First-principles data

| Formula | Space group | Case | Method | Remark | Result | experiment |
|---|---|---|---|---|---|---|
| LiV₄O₅F₇ | P1 | - | r2SCAN+U | - | bulk modulus 61 GPa | - |
| Sn₈Sb₄Te₃ | C2/m | - | r2SCAN+rVV10 | - | mean Bader charge (Sn) 0.46 e; mean Bader charge (Sb) -0.45 e; mean Bader charge (Te) -0.63 e | - |
| ordered NbSI₀.₅Br₀.₅ | Imm2 | - | r2SCAN+rVV10 | - | distance to the next valence band 0.41 eV | - |
| MnCuZn6 | P4/mmm | +3% biaxial strain in the (001) plane | OFR2 | - | magnetic moment 0.4 μB per atom | - |
| HfZrFeRu | F4̄3m | - | r2SCAN | - | interband ε2 (0.5 eV) 45; interband ε2 (0.75 eV) 47; interband ε2 (1 eV) 34; interband ε2 (1.25 eV) 28; interband ε2 (1.5 eV) 23; interband ε2 (2 eV) 20 | - |
| Zr₄C₂BiP | P6̄m2 | - | r2SCAN | - | wavelength (dip in reflectance) 430 nm; reflectance (dip in reflectance) 37 % | - |
| hexagonal ZnIn₂S₄ | P3̄m1 | - | HSE06 + SOC | - | undoped carriers of each sign (600 K) 5.7e+15 per cm³; undoped carriers of each sign (900 K) 2.3e+17 per cm³ | - |
| ZnMn2Se4 | Fd-3m | - | r2SCAN | - | magnetisation 0.62 T; spin polarisation at Fermi level 100 % | - |
| Ca₁₀(AsO₄)₆Se | P3̄ | - | HSE06 | - | calculated least direct gap 4.22 eV; calculated band gap with spin-orbit coupling 4.10 eV | - |
| LaIn₃ | Pm3̄m | - | r2SCAN | - | phonon-limited resistivity at 300 K 18 μΩ cm | resistivity 15.7 μΩ cm (AuCu3 type, single crystal, 300 K, four-probe dc) |
| YAuCuIn | Imm2 | - | PBEsol | - | calculated band gap 0.0 eV | - |
| K2MgSn2S6 | C2/m | at 300 K | r2SCAN+rVV10 | - | median speed (heat carriers along the best direction) 2.2 km/s; median lifetime (heat carriers along the best direction) 6.7 ps | - |
| CoOs₂As₄P₂ | P1̄ | - | HSE06 | - | calculated least direct gap 1.36 eV | - |
| pyrite-type GeN₂ | - | - | Boltzmann equation in r2SCAN | - | share of the lattice thermal conductivity that is tunnelling between modes at 300 K by the Boltzmann equation in r2SCAN 0.36 %; ratio of the best direction's lattice thermal conductivity to the worst's at 300 K by the Boltzmann equation in r2SCAN 1.00; lattice thermal conductivity in r2SCAN at 300 K in the worst direction 77.0 W/(m K); mean width of the phonons, as a share of their frequency, at 300 K by the Boltzmann equation in r2SCAN 0.49 %; mean lattice thermal conductivity at 300 K by the Boltzmann equation in r2SCAN 77.24 W/(m K) | - |
| La₂RuRh₄B₄ | Fmmm | - | r2SCAN | - | mean Bader basin volume (La) 19.6 Å³; mean Bader basin volume (Ru) 17.4 Å³; mean Bader basin volume (Rh) 16.0 Å³; mean Bader basin volume (B) 8.9 Å³ | - |
| Sr2Ca2Bi2S | I4/mmm | holes | r2SCAN + SOC | The undoped crystal's own electrons and holes change the coefficient by 10 μV/K or more up to 10¹⁸ per cm³ at 900 K, and the second set's often at heavier doping and lower temperature too. Those values hang on the gap, and on giving electrons and holes the same relaxation time. r2SCAN usually makes a gap too narrow | highest power factor over relaxation time (with a coefficient of at least 100 microvolt per K, 300 K) 3.1 ×10¹⁰ W/(m K² s) | - |
| scheelite-type CaSeO₄ | - | Y_Ca defect, assuming phase equilibrium with the bulk decomposition products | r2SCAN with HSE06 band edges | further charges may be stable | formation energy with Fermi level at valence band top (charge +1) -2.58 eV | - |
| WCo | Pmma | - | PET-OMat-S (machine-learned potential) | - | lowest optical phonon at the zone centre (negative if imaginary) 38.44 cm⁻¹ | - |
| Bi₂Te₂S(0001) with a PbS(111) overlayer | - | - | r2SCAN+rVV10 | - | work of separation 0.30 J/m²; shortest distance across 3.53 Å | - |
| amorphous Si50Mg40Li10 oxide | - | - | r2SCAN+rVV10 | a learned potential made the glass; this method failed its lab check; its conductivities tend to be low | Allen-Feldman thermal conductivity (600 K) 1.24 W/(m K) | - |
| C₁₈H₁₆N₄Pt | C2/c | - | r2SCAN+rVV10 | - | electrons per atom (filled shells, C 2p) 2.8; band centre from the valence band top (filled shells, C 2p) -4.50 eV | - |
| Cr₄SnTe₈ | R3̄m | - | r2SCAN+rVV10 | - | states at Fermi level with spin-orbit coupling 0.32 per eV per atom | - |
| HfSn2S6 | P-31m | sheet, 3 layers | r2SCAN+D3(BJ) | - | cleavage energy 0.3 J/m² | - |
| YNpCl6 | C2 | - | r2SCAN+rVV10 | - | field gradient Vzz (Y) 1.72 ×10²¹ V/m²; field gradient's asymmetry (Y) 0.10 | - |